Computed values

WMoN [I-4m2, no. 119]
functional: SevenNet-l3i5 (machine-learned potential)
cell volume: 146.4 Å³
number of formula units Z: 4

Ga$_{2}$AlNAs$_{2}$ [P3m1, no. 156]
functional: PBEsol
cell volume: 224.7 Å³
number of formula units Z: 2

Pb3I5Br [P-1]
functional: PBE
cell volume (18 atoms): 1225 Å³

Pt$_{3}$S$_{2}$Se$_{4}$ [P-3m1, no. 164]
functional: HSE06+D3(BJ)
remark: doubtful: it relaxed to a cell whose proportions differ from the given one's by over 8%
cell volume: 164.9 Å³
number of atoms in the cell: 9

ordered Sb$_{2}$Se$_{2.625}$S$_{0.375}$ [P-1, no. 2]
functional: r2SCAN+rVV10
cell volume (80 atoms): 2206 Å³

HgS [R3m, no. 160]
functional: PBEsol
cell volume (hexagonal axes, 30 atoms): 766.1 Å³
volume per atom: 25.54 Å³

SrCo$_{2}$Ge$_{2}$ [I4/mmm, no. 139]
functional: SevenNet-0 (machine-learned potential)
cell volume (Z = 2): 180.1 Å³
volume per atom: 18.01 Å³

Fe$_{4}$N [Pm-3m, no. 221]
functional: r²SCAN
remark: doubtful
cell volume (5 atoms): 54.78 Å³
volume per atom: 10.96 Å³

Ga2Rh2U [Fmmm]
functional: PBEsol
cell volume: 340.1 Å³
number of formula units Z: 4

Li$_{5}$AlO$_{4}$ [I-42m, no. 121]
functional: r²SCAN
cell volume (20 atoms): 174.8 Å³

ordered In$_{4}$Se$_{0.5}$S$_{2.5}$ [P2/m, no. 10]
functional: LDA
cell volume (28 atoms): 679.3 Å³

Ba$_{5}$Tl$_{2}$I$_{2}$ [Cmce, no. 64]
functional: r2SCAN+rVV10
cell volume: 1561 Å³
number of atoms in the cell: 36

wurtzite AlSb
functional: PET-OMat-S (machine-learned potential)
cell volume: 120.9 Å³
number of formula units Z: 2

TiAs [P4/nmm, no. 129]
functional: HISS
cell volume: 66.61 Å³
number of formula units Z: 2
volume per atom: 16.65 Å³

Ti2VFe [Fm-3m]
functional: PBEsol
cell volume: 217.0 Å³
number of formula units Z: 4

HfTiZr$_{2}$Ta$_{4}$Ge$_{4}$ [P4mm, no. 99]
functional: PBEsol
cell volume: 213.7 Å³
number of formula units Z: 1

Mg$_{2}$VBr$_{6}$ [C2/m, no. 12]
functional: r2SCAN+U+rVV10
cell volume (18 atoms): 472.9 Å³

CdInAsS [R3m, no. 160]
functional: r²SCAN
cell volume (hexagonal axes, 12 atoms): 324.4 Å³
volume per atom: 27.03 Å³

Ge$_{2}$SSe [Pmc2$_{1}$, no. 26]
functional: rev-vdW-DF2
cell volume: 178.5 Å³
number of formula units Z: 2

VF$_{5}$ [Pnma, no. 62]
functional: r2SCAN+rVV10
cell volume: 622.1 Å³
number of formula units Z: 8

Mn$_{2}$InTiTe$_{5}$ [P3, no. 143]
functional: r2SCAN+rVV10
cell volume (Z = 8): 2223 Å³

TiIr$_{2}$Ni [I-4m2, no. 119]
functional: GAM
cell volume (Z = 2): 109.5 Å³
volume per atom: 13.69 Å³

KNb$_{2}$CS$_{2}$ [P-3m1, no. 164]
functional: r²SCAN
cell volume: 102.2 Å³
number of formula units Z: 1

Fr$_{4}$K$_{2}$I$_{3}$Cl$_{3}$ [P-3m1, no. 164]
functional: r²SCAN
cell volume: 569.4 Å³
number of formula units Z: 1